Calculated properties

Q: What does r²SCAN+rVV10 give for Sr4AsPBr2 (space group P2/m)?
A: The mean electron mass is 0.45 m_e.

Task: estimate the r²SCAN+rVV10 result for hexagonal PtSn(10-10) with a body-centered cubic Li(110) overlayer.
Answer: work of separation 2.07 J/m², shortest distance across 2.59 Å and contact potential -1.19 eV

Q: What does r2SCAN give for ScTi<sub>4</sub>Pt<sub>5</sub> (space group P4/mmm, #123) (remark: metallic, and in good metals electrons carry most of the heat)?
A: The bulk over shear modulus is 2.19, the longitudinal sound speed is 4.97 km/s, the transverse sound speed is 2.65 km/s, the mean sound speed is 2.96 km/s, the Debye temperature is 351 K and the minimum lattice thermal conductivity is 0.91 W/(m K).

Task: estimate the r2SCAN result for P on Ge's site next to interstitial O in zinc-blende SiGe (space group F-43m) (an ordered alloy).
Answer: binding energy (positive if they attract) (P_Ge(+1) + O_i(0) → P_Ge–O_i(+1)) 0.31 eV